Q: What does PET-OMAD-S (machine-learned potential) give for Ba2CaSeO6 [Fm-3m]?
A: The lowest ω_opt(Γ) (< 0 if imaginary) is 112.3 cm⁻¹, the isotropically averaged linear thermal expansion coefficient (TEC) at 300 K is 11.30 ppm/K, the macroscopic Grüneisen parameter at 300 K is 1.641, the Cp at 300 K is 203.4 J/(mol K) and the entropy at 298.15 K is 222.4 J/(mol K).

Task: estimate the PBEsol+DMFT result for RuGa2 [P4/mmm].
Answer: Sommerfeld coefficient γ 2.721 mJ/(mol K²)

Q: What does r2SCAN give for Mn6AlGe [Pm-3]?
A: The E_hull is 74 meV/atom, the cohesive energy (E_coh) is 3.45 eV atom⁻¹, the N(EF) is 0.56 per eV per atom, the γ_band is 10.56 mJ/(mol K²) and the ρ_calc is 6.28 g/cc.

Q: What does r2SCAN, quasi-harmonic to first order, at constant pressure, with the electrons' part, if any give for Ga4SbAs3 [P-43m]?
A: The CP (r²SCAN, T = 300 K) is 188.0 J/(mol K).

Q: What does r2SCAN give for Ba2YRhO6 [Fm-3m]?
A: The E_hull is 0.0 meV/atom, the cohesive energy (E_coh) is 5.63 eV atom⁻¹, the N(EF) is 0.34 per eV per atom, the γ_band is 7.9 mJ/(mol K²) and the ρ_calc is 6.45 g/cc.

Q: What does r2SCAN give for HfTaSnC [P-3m1]?
A: The E_hull is 71 meV/atom, the cohesive energy (E_coh) is 6.91 eV atom⁻¹, the N(EF) is 0.32 per eV per atom, the γ_band is 3.00 mJ/(mol K²), the ρ_calc is 12.36 g/cc and the formation energy E_f calculated with spin–orbit coupling (SOC) is -0.608 eV atom⁻¹.

Task: estimate the PBEsol+DMFT result for Ni2TeSe3S3 [P31m] (1 + 1 superlattice).
Answer: Sommerfeld coefficient γ 15.714 mJ/(mol K²)

Q: What does r2SCAN give for TiPd4Al5 [P4/mmm]?
A: The E_hull is 33 meV/atom, the cohesive energy (E_coh) is 4.71 eV atom⁻¹, the N(EF) is 0.34 per eV per atom, the γ_band is 8.1 mJ/(mol K²) and the ρ_calc is 6.92 g/cc.

Q: What does r2SCAN+rVV10 give for K3Tl2S4 [C2/c]?
A: The E_hull is 68 meV/atom, the cohesive energy (E_coh) is 3.05 eV atom⁻¹, the N(EF) is 0.48 per eV per atom, the γ_band is 10.08 mJ/(mol K²), the ρ_calc is 3.98 g/cc and the formation energy E_f calculated with spin–orbit coupling (SOC) is -0.842 eV atom⁻¹.

Q: What does r2SCAN, quasi-harmonic to first order, at constant pressure, with the electrons' part, if any give for GeSi3O8 [Immm]?
A: The CP (r²SCAN, T = 300 K) is 178 J/(mol K).

Task: estimate the r2SCAN, harmonic result for RbSc(SeO3)2 [P63mc].
Answer: ratio of the frequencies just above and just below the lowest phonon gap in r2SCAN (1 for a gapless spectrum) 1.05, zero-point energy (r2SCAN) 61.8 meV/atom and r2SCAN vibrational entropy at 298 K 249 J/(mol K)

Task: estimate the r2SCAN result for Zr6ON [R-3].
Answer: E_hull 0.0 meV/atom, cohesive energy (E_coh) 6.50 eV atom⁻¹, N(EF) 0.56 per eV per atom, γ_band 10.56 mJ/(mol K²) and ρ_calc 6.61 g/cc